First-principles data

[r²SCAN] indium fluoride (InF3) [R-3c, rhombohedral]: number of electrons in occupied 5s states per In atom = 0.4, In 5s-band center vs. VBM (occupied states) = -3.86 eV, number of electrons in occupied 5p states per In atom = 0.5, In 5p-band center vs. VBM (occupied states) = -2.04 eV, number of electrons in occupied 2p states per F atom = 5.6, F 2p-band center vs. VBM (occupied states) = -0.99 eV
[r2SCAN+rVV10] Sn4TeS3 [Pm]: number of electrons in occupied 5s states per Sn atom = 1.8, Sn 5s-band center vs. VBM (occupied states) = -6.26 eV, number of electrons in occupied 5p states per Sn atom = 1.9, number of electrons in occupied 5s states per Te atom = 1.8, Te 5s-band center vs. VBM (occupied states) = -11.48 eV, number of electrons in occupied 5p states per Te atom = 4.3
[r2SCAN+rVV10] K4TlAt5 [I4/mmm, tetragonal]: number of electrons in occupied 3p states per K atom = 6.0, K 3p-band center vs. VBM (occupied states) = -13.32 eV, number of electrons in occupied 6s states per Tl atom = 2.0, Tl 6s-band center vs. VBM (occupied states) = -4.30 eV, number of electrons in occupied 6p states per Tl atom = 1.0, Tl 6p-band center vs. VBM (occupied states) = -2.62 eV
[r²SCAN] Ga3Ge [Fm-3m, cubic]: number of electrons in occupied 4s states per Ga atom = 1.3, occupied Ga 4s band center relative to the Fermi level = -5.10 eV, number of electrons in occupied 4p states per Ga atom = 1.7, occupied Ga 4p band center relative to the Fermi level = -4.70 eV, number of electrons in occupied 4s states per Ge atom = 1.6, occupied Ge 4s band center relative to the Fermi level = -7.39 eV
[r2SCAN+U] iron vanadate-I: number of electrons in occupied 3d states per Fe atom = 5.6, Fe 3d-band center vs. VBM (occupied states) = -5.56 eV, number of electrons in occupied 3d states per V atom = 2.9, V 3d-band center vs. VBM (occupied states) = -3.14 eV, number of electrons in occupied 2p states per O atom = 4.9, O 2p-band center vs. VBM (occupied states) = -2.34 eV
[r²SCAN] LaHg2Cd [Fm-3m, cubic]: number of electrons in occupied 4d states per Cd atom = 10, occupied Cd 4d band center relative to the Fermi level = -9.19 eV
[r²SCAN] TlIn5S8 [Cm, monoclinic]: number of electrons in occupied 3p states per S atom = 4.6, S 3p-band center vs. VBM (occupied states) = -1.95 eV
[r²SCAN] Sr2ZnIn2 [Amm2, orthorhombic]: number of electrons in occupied 3d states per Zn atom = 10, occupied Zn 3d band center relative to the Fermi level = -7.53 eV, number of electrons in occupied 5s states per In atom = 1.5, occupied In 5s band center relative to the Fermi level = -5.38 eV, number of electrons in occupied 5p states per In atom = 2.9, occupied In 5p band center relative to the Fermi level = -1.66 eV
[r2SCAN+rVV10] CsAu2AsSe4 [I222, orthorhombic]: number of electrons in occupied 4p states per As atom = 2.9, number of electrons in occupied 4p states per Se atom = 4.5, Se 4p-band center vs. VBM (occupied states) = -2.63 eV
[r2SCAN+U] CrTiTaO6 [P-31c, trigonal]: number of electrons in occupied 3d states per Cr atom = 4.0, Cr 3d-band center vs. VBM (occupied states) = -2.20 eV, number of electrons in occupied 3d states per Ti atom = 1.9, Ti 3d-band center vs. VBM (occupied states) = -3.77 eV, number of electrons in occupied 5d states per Ta atom = 2.3, Ta 5d-band center vs. VBM (occupied states) = -4.37 eV
[r²SCAN] Ba3Al10GeO20 [C2/m, monoclinic]: number of electrons in occupied 4p states per Ge atom = 1.0, Ge 4p-band center vs. VBM (occupied states) = -4.26 eV, number of electrons in occupied 2p states per O atom = 5.2, O 2p-band center vs. VBM (occupied states) = -2.18 eV
[r²SCAN] LaPd2Zn [R-3m, rhombohedral]: number of electrons in occupied 3d states per Zn atom = 10, occupied Zn 3d band center relative to the Fermi level = -7.28 eV